{"formula": "GaKH₂", "sg": "Cmcm", "case": "conduction electrons", "xc": "r2SCAN + spin-orbit coupling", "maximum power factor per unit relaxation time (PF/τ) for Seebeck magnitudes ≥ 100 μV/K at 300 K [×10¹⁰ W/(m K² s)]": 4.8, "maximum power factor per unit relaxation time (PF/τ) for Seebeck magnitudes ≥ 100 μV/K at 600 K [×10¹⁰ W/(m K² s)]": 15, "maximum power factor per unit relaxation time (PF/τ) for Seebeck magnitudes ≥ 100 μV/K at 900 K [×10¹⁰ W/(m K² s)]": 33}
{"formula": "Ag₂GeF₆", "sg": "P2₁/c", "case": "valence-band holes", "xc": "r2SCAN + spin-orbit coupling", "remark": "The holes are so heavy that they may hop rather than move in bands, which the calculation assumes", "(S²σ/τ)_max at T = 300 K [×10¹⁰ W/(m K² s)]": 2.2, "(S²σ/τ)_max at T = 600 K [×10¹⁰ W/(m K² s)]": 1.9, "(S²σ/τ)_max at T = 900 K [×10¹⁰ W/(m K² s)]": 1.6}
{"formula": "Nd₂O₂Se", "sg": "P3̄m1", "case": "valence-band holes", "xc": "HSE", "(S²σ/τ)_max at T = 300 K [×10¹⁰ W/(m K² s)]": 13, "(S²σ/τ)_max at T = 600 K [×10¹⁰ W/(m K² s)]": 30, "(S²σ/τ)_max at T = 900 K [×10¹⁰ W/(m K² s)]": 44}
{"formula": "Sr₂SiSe₂S₂", "sg": "P2₁/m", "case": "conduction electrons", "xc": "HSE06 + spin-orbit coupling", "maximum power factor per unit relaxation time (PF/τ) for Seebeck magnitudes ≥ 100 μV/K at 300 K [×10¹⁰ W/(m K² s)]": 5.2, "maximum power factor per unit relaxation time (PF/τ) for Seebeck magnitudes ≥ 100 μV/K at 600 K [×10¹⁰ W/(m K² s)]": 18}
{"formula": "Ga₅CuS₈", "sg": "P4̄2m", "case": "valence-band holes", "xc": "r2SCAN + spin-orbit coupling", "(S²σ/τ)_max at T = 300 K [×10¹⁰ W/(m K² s)]": 16, "(S²σ/τ)_max at T = 600 K [×10¹⁰ W/(m K² s)]": 29, "(S²σ/τ)_max at T = 900 K [×10¹⁰ W/(m K² s)]": 32}
{"formula": "CuPt-ordered In₂AsP", "case": "conduction electrons", "xc": "r2SCAN + spin-orbit coupling", "remark": "The undoped crystal's own electrons and holes change the coefficient by 10 μV/K or more up to 10¹⁸ per cm³ at 900 K, and the second set's often at heavier doping and lower temperature too. Those values hang on the gap, and on giving electrons and holes the same relaxation time. r2SCAN usually makes a gap too narrow. HSE06 gives these bands a gap of 0.74 eV", "(S²σ/τ)_max at T = 300 K [×10¹⁰ W/(m K² s)]": 0.77, "(S²σ/τ)_max at T = 600 K [×10¹⁰ W/(m K² s)]": 2.2, "(S²σ/τ)_max at T = 900 K [×10¹⁰ W/(m K² s)]": 4.0}
{"formula": "Zn₂AgF₅", "sg": "Cmcm", "case": "conduction electrons", "xc": "HSE06 + spin-orbit coupling", "(S²σ/τ)_max at T = 300 K [×10¹⁰ W/(m K² s)]": 2.9, "(S²σ/τ)_max at T = 600 K [×10¹⁰ W/(m K² s)]": 8.1, "(S²σ/τ)_max at T = 900 K [×10¹⁰ W/(m K² s)]": 15}
{"formula": "rock-salt SrO", "sg": "Fm-3m", "case": "electrons", "xc": "r2SCAN + spin-orbit coupling", "(S²σ/τ)_max at T = 300 K [×10¹⁰ W/(m K² s)]": 11, "(S²σ/τ)_max at T = 600 K [×10¹⁰ W/(m K² s)]": 30, "(S²σ/τ)_max at T = 900 K [×10¹⁰ W/(m K² s)]": 55}
{"formula": "InI", "sg": "Cmcm", "case": "valence-band holes", "xc": "r2SCAN + spin-orbit coupling", "maximum power factor per unit relaxation time (PF/τ) for Seebeck magnitudes ≥ 100 μV/K at 300 K [×10¹⁰ W/(m K² s)]": 7.7}
{"formula": "GaPtNb", "sg": "F4̄3m", "case": "valence-band holes", "xc": "HSE06 + spin-orbit coupling", "(S²σ/τ)_max at T = 300 K [×10¹⁰ W/(m K² s)]": 22, "(S²σ/τ)_max at T = 600 K [×10¹⁰ W/(m K² s)]": 60, "(S²σ/τ)_max at T = 900 K [×10¹⁰ W/(m K² s)]": 98}
{"formula": "BaGeTeO₆", "sg": "P3̄1c", "case": "conduction electrons", "xc": "r2SCAN + spin-orbit coupling", "(S²σ/τ)_max at T = 300 K [×10¹⁰ W/(m K² s)]": 2.9, "(S²σ/τ)_max at T = 600 K [×10¹⁰ W/(m K² s)]": 8.2, "(S²σ/τ)_max at T = 900 K [×10¹⁰ W/(m K² s)]": 14}
{"formula": "beta-Mg2P2O7", "sg": "C2/m", "case": "holes", "xc": "HSE06 + spin-orbit coupling", "(S²σ/τ)_max at T = 300 K [×10¹⁰ W/(m K² s)]": 8.8, "(S²σ/τ)_max at T = 600 K [×10¹⁰ W/(m K² s)]": 18, "(S²σ/τ)_max at T = 900 K [×10¹⁰ W/(m K² s)]": 24}
{"formula": "CaZnC₂O₆", "sg": "R3̄", "case": "valence-band holes", "xc": "r2SCAN + spin-orbit coupling", "(S²σ/τ)_max at T = 300 K [×10¹⁰ W/(m K² s)]": 24, "(S²σ/τ)_max at T = 600 K [×10¹⁰ W/(m K² s)]": 38, "(S²σ/τ)_max at T = 900 K [×10¹⁰ W/(m K² s)]": 44}
{"formula": "CoTaSi", "sg": "Pnma", "case": "conduction electrons", "xc": "HSE06 + spin-orbit coupling", "(S²σ/τ)_max at T = 300 K [×10¹⁰ W/(m K² s)]": 1.1, "(S²σ/τ)_max at T = 600 K [×10¹⁰ W/(m K² s)]": 2.3, "(S²σ/τ)_max at T = 900 K [×10¹⁰ W/(m K² s)]": 3.1}
{"formula": "SrTe₂F₁₀", "sg": "C2/c", "case": "conduction electrons", "xc": "r2SCAN + spin-orbit coupling", "(S²σ/τ)_max at T = 300 K [×10¹⁰ W/(m K² s)]": 7.5, "(S²σ/τ)_max at T = 600 K [×10¹⁰ W/(m K² s)]": 11, "(S²σ/τ)_max at T = 900 K [×10¹⁰ W/(m K² s)]": 12}
{"formula": "Cr₂Sr₆Li₂ON₈", "sg": "P1̄", "case": "valence-band holes", "xc": "r2SCAN + spin-orbit coupling", "(S²σ/τ)_max at T = 300 K [×10¹⁰ W/(m K² s)]": 14, "(S²σ/τ)_max at T = 600 K [×10¹⁰ W/(m K² s)]": 19, "(S²σ/τ)_max at T = 900 K [×10¹⁰ W/(m K² s)]": 21}
{"formula": "SnSr₂SeS₃", "sg": "Ama2", "case": "valence-band holes", "xc": "r2SCAN + spin-orbit coupling", "(S²σ/τ)_max at T = 300 K [×10¹⁰ W/(m K² s)]": 6.7, "(S²σ/τ)_max at T = 600 K [×10¹⁰ W/(m K² s)]": 12, "(S²σ/τ)_max at T = 900 K [×10¹⁰ W/(m K² s)]": 13}
{"formula": "Ba₃Te₂S", "sg": "P3̄m1", "case": "valence-band holes", "xc": "r2SCAN + spin-orbit coupling", "maximum power factor per unit relaxation time (PF/τ) for Seebeck magnitudes ≥ 100 μV/K at 300 K [×10¹⁰ W/(m K² s)]": 3.1, "maximum power factor per unit relaxation time (PF/τ) for Seebeck magnitudes ≥ 100 μV/K at 600 K [×10¹⁰ W/(m K² s)]": 12}
{"formula": "Na₂Mg(SeO₄)₂·2H₂O", "sg": "P1̄", "case": "conduction electrons", "xc": "r2SCAN + spin-orbit coupling", "(S²σ/τ)_max at T = 300 K [×10¹⁰ W/(m K² s)]": 3.0, "(S²σ/τ)_max at T = 600 K [×10¹⁰ W/(m K² s)]": 8.3, "(S²σ/τ)_max at T = 900 K [×10¹⁰ W/(m K² s)]": 15}
{"formula": "In₂Sr₃O₆", "sg": "I4/mmm", "case": "conduction electrons", "xc": "HSE06 + spin-orbit coupling", "(S²σ/τ)_max at T = 300 K [×10¹⁰ W/(m K² s)]": 2.7, "(S²σ/τ)_max at T = 600 K [×10¹⁰ W/(m K² s)]": 7.8, "(S²σ/τ)_max at T = 900 K [×10¹⁰ W/(m K² s)]": 13}
{"formula": "In₆Se₇", "sg": "P2₁/m", "case": "valence-band holes", "xc": "r2SCAN + spin-orbit coupling", "remark": "The undoped crystal's own electrons and holes change the coefficient by 10 μV/K or more up to 10¹⁹ per cm³ at 300 K, up to 10¹⁹ at 600 K and up to 10²⁰ at 900 K, and the second set's often at heavier doping and lower temperature too. Those values, of which some even have their sign reversed, hang on the gap, and on giving electrons and holes the same relaxation time. r2SCAN usually makes a gap too narrow. HSE06 gives these bands a gap of 0.30 eV", "(S²σ/τ)_max at T = 300 K [×10¹⁰ W/(m K² s)]": 2.4, "(S²σ/τ)_max at T = 600 K [×10¹⁰ W/(m K² s)]": 5.9, "(S²σ/τ)_max at T = 900 K [×10¹⁰ W/(m K² s)]": 7.7}
{"formula": "BeZnSe₂", "sg": "Pna2₁", "case": "valence-band holes", "xc": "r2SCAN + spin-orbit coupling", "maximum power factor per unit relaxation time (PF/τ) for Seebeck magnitudes ≥ 100 μV/K at 300 K [×10¹⁰ W/(m K² s)]": 5.5}
{"formula": "In₂SiF₆", "sg": "Fmmm", "case": "conduction electrons", "xc": "HSE06 + spin-orbit coupling", "(S²σ/τ)_max at T = 300 K [×10¹⁰ W/(m K² s)]": 5.7, "(S²σ/τ)_max at T = 600 K [×10¹⁰ W/(m K² s)]": 17, "(S²σ/τ)_max at T = 900 K [×10¹⁰ W/(m K² s)]": 34}
{"formula": "brownmillerite Al₂Ca₂O₅", "case": "valence-band holes", "xc": "HSE06 + spin-orbit coupling", "(S²σ/τ)_max at T = 300 K [×10¹⁰ W/(m K² s)]": 8.5, "(S²σ/τ)_max at T = 600 K [×10¹⁰ W/(m K² s)]": 17, "(S²σ/τ)_max at T = 900 K [×10¹⁰ W/(m K² s)]": 26}
{"formula": "FeOCl-type ZrNI", "case": "valence-band holes", "xc": "r2SCAN + spin-orbit coupling", "maximum power factor per unit relaxation time (PF/τ) for Seebeck magnitudes ≥ 100 μV/K at 300 K [×10¹⁰ W/(m K² s)]": 4.2}
{"formula": "CaAl2Si2-type Mg₂BaAs₂", "case": "valence-band holes", "xc": "HSE06 + spin-orbit coupling", "(S²σ/τ)_max at T = 300 K [×10¹⁰ W/(m K² s)]": 7.2, "(S²σ/τ)_max at T = 600 K [×10¹⁰ W/(m K² s)]": 28, "(S²σ/τ)_max at T = 900 K [×10¹⁰ W/(m K² s)]": 56}
{"formula": "NaCl-type TbP", "case": "valence-band holes", "xc": "r2SCAN + spin-orbit coupling", "remark": "The undoped crystal's own electrons and holes change the coefficient by 10 μV/K or more up to 10²⁰ per cm³ at 300 K, up to 10²¹ at 600 K and up to 10²¹ at 900 K, and the second set's often at heavier doping and lower temperature too. Those values, of which some even have their sign reversed, hang on the overlap, and on giving electrons and holes the same relaxation time. r2SCAN can close a real gap. In the DFT code and without spin-orbit coupling, HSE06 gives these bands no gap", "(S²σ/τ)_max at T = 300 K [×10¹⁰ W/(m K² s)]": 1.0, "(S²σ/τ)_max at T = 600 K [×10¹⁰ W/(m K² s)]": 4.3, "(S²σ/τ)_max at T = 900 K [×10¹⁰ W/(m K² s)]": 9.6}
{"formula": "Al₂SbP", "sg": "P4̄m2", "case": "valence-band holes", "xc": "r2SCAN + spin-orbit coupling", "remark": "The undoped crystal's own electrons and holes change the coefficient by 10 μV/K or more up to 10¹⁸ per cm³ at 900 K, and the second set's often at heavier doping and lower temperature too. Those values hang on the gap, and on giving electrons and holes the same relaxation time. r2SCAN usually makes a gap too narrow. HSE06 gives these bands a gap of 1.05 eV", "(S²σ/τ)_max at T = 300 K [×10¹⁰ W/(m K² s)]": 15, "(S²σ/τ)_max at T = 600 K [×10¹⁰ W/(m K² s)]": 52, "(S²σ/τ)_max at T = 900 K [×10¹⁰ W/(m K² s)]": 92}
{"formula": "LaTiSbO6", "sg": "P312", "case": "holes", "xc": "r2SCAN + spin-orbit coupling", "remark": "The holes are so heavy that they may hop rather than move in bands, which the calculation assumes", "(S²σ/τ)_max at T = 300 K [×10¹⁰ W/(m K² s)]": 18, "(S²σ/τ)_max at T = 600 K [×10¹⁰ W/(m K² s)]": 24, "(S²σ/τ)_max at T = 900 K [×10¹⁰ W/(m K² s)]": 27}
{"formula": "Zn3Sb4O6F6", "sg": "I-43m", "case": "holes", "xc": "r2SCAN + spin-orbit coupling", "(S²σ/τ)_max at T = 300 K [×10¹⁰ W/(m K² s)]": 29, "(S²σ/τ)_max at T = 600 K [×10¹⁰ W/(m K² s)]": 43, "(S²σ/τ)_max at T = 900 K [×10¹⁰ W/(m K² s)]": 47}
{"formula": "BaAg2GeTe3S", "sg": "P1", "case": "holes", "xc": "r2SCAN + spin-orbit coupling", "remark": "The undoped crystal's own electrons and holes change the coefficient by 10 μV/K or more up to 10¹⁹ per cm³ at 600 K and up to 10¹⁹ at 900 K, and the second set's often at heavier doping and lower temperature too. Those values, of which some even have their sign reversed, hang on the gap, and on giving electrons and holes the same relaxation time. r2SCAN usually makes a gap too narrow. HSE06 gives these bands a gap of 0.65 eV", "(S²σ/τ)_max at T = 300 K [×10¹⁰ W/(m K² s)]": 3.4, "(S²σ/τ)_max at T = 600 K [×10¹⁰ W/(m K² s)]": 9.0, "(S²σ/τ)_max at T = 900 K [×10¹⁰ W/(m K² s)]": 16}
{"formula": "In₆PtSi₂O₉", "sg": "Fm3̄m", "case": "valence-band holes", "xc": "HSE06 + spin-orbit coupling", "(S²σ/τ)_max at T = 300 K [×10¹⁰ W/(m K² s)]": 16, "(S²σ/τ)_max at T = 600 K [×10¹⁰ W/(m K² s)]": 15, "(S²σ/τ)_max at T = 900 K [×10¹⁰ W/(m K² s)]": 16}